Calculated properties

Compound	Space group	Case	Theory	Result
orthorhombic nickel sulphate	Cmcm	-	r2SCAN	calculated band-gap energy 2.77 eV
monoclinic Zr4Rh3Ge	Pm	-	r2SCAN	absorption cross section per particle volume (C_abs/V) for a small sphere immersed in water, 400 to 700 nm 12 μm²/μm³; absorption cross section per particle volume (C_abs/V) for a small sphere immersed in water, 700 to 1350 nm 3.9 μm²/μm³
SrPt2GeSb	P21/m	-	r2SCAN	magnitude of CQ(Ge) 28.6 MHz; max. NQR freq. (Ge) 4.73 MHz; principal component of the electric field gradient at the antimony site 6.32 ×10²¹ V/m²; ηQ(Sb) 0.30; magnitude of CQ(Sb) 83.0 MHz; max. NQR freq. (Sb) 24.5 MHz
triclinic C16H12N2O6Zn	P-1	-	r2SCAN+rVV10	E_f -0.34 eV/atom
monoclinic Ba4PtCu	P2/m	-	r2SCAN+rVV10	Drude plasma frequency 2.59 eV; root mean square (RMS) electron velocity on the Fermi surface 3.81 ×10⁵ m/s; minimum plasma frequency 2.48 eV; maximum plasma frequency 2.65 eV
tetragonal Ba5Mg4Zn	P4/mmm	-	r2SCAN	distance between the nearest barium and zinc atoms 3.59 Å; distance between the nearest barium and magnesium atoms 3.76 Å
monoclinic PbPdSi(P2O7)2	P21/m	-	r2SCAN	occupation n_6s per Pb atom 1.9; occupied Pb 6s band centre relative to the VBM -5.62 eV; occupation n_6p per Pb atom 0.8; occupied Pb 6p band centre relative to the VBM -4.12 eV; occupation n_4d per Pd atom 8.6; occupied Pd 4d band centre relative to the VBM -1.35 eV
tetragonal Zr2MoRu5B2	P4/mbm	-	r2SCAN	Drude plasma frequency 2.54 eV; root mean square (RMS) electron velocity on the Fermi surface 3.48 ×10⁵ m/s; λ × ρ0 29.8 ×10⁻¹⁶ Ω m²; minimum plasma frequency 2.22 eV; maximum plasma frequency 3.08 eV; best-axis ρλ 20.2 ×10⁻¹⁶ Ω m²
monoclinic K3VF6	C2/m	-	r2SCAN+U	energy separation to the next valence band of the same spin 0.00 eV
hexagonal Ba2Zn2Sb2O	P63/mmc	-	HSE06 + spin-orbit coupling	undoped electrical conductivity over relaxation time at 600 K 0.0013 ×10¹⁸ per Ω m s; undoped electrical conductivity over relaxation time at 900 K 0.037 ×10¹⁸ per Ω m s
Fm-3m SnTe(100) on Pnma GeS(100)	-	-	r2SCAN+rVV10	work of separation (WoS) 0.44 J/m^2; shortest nearest-neighbor distance across the interface 3.40 Å; interfacial dipole shift 0.00 eV
HfTi2O6	C2/m	-	HSE06	calculated band-gap energy 4.05 eV
orthorhombic bismuth scandium oxide	Pnma	-	r2SCAN	average electron effective mass 0.66 m₀
Ni2PdGa	P4/mmm	-	r2SCAN	principal component of the electric field gradient at the nickel site -1.17 ×10²¹ V/m²; ηQ(Ni) 0.39; magnitude of CQ(Ni) 4.59 MHz; max. NQR freq. (Ni) 2.35 MHz; principal component of the electric field gradient at the palladium site -7.02 ×10²¹ V/m²; ηQ(Pd) 0.00
tetragonal Mn2FeSnN	P4/mmm	-	r2SCAN	E_f -0.21 eV/atom
CsInSnBr6	P312	119Sn Mössbauer spectrum	r2SCAN+rVV10	tin isomer shift referenced to SnO2 or CaSnO3 4.28 mm/s; quadrupole splitting (QS) at the Sn site -0.11 mm/s; principal component of the electric field gradient at the tin site 1.33 ×10²¹ V/m²; ηQ(Sn) 0.00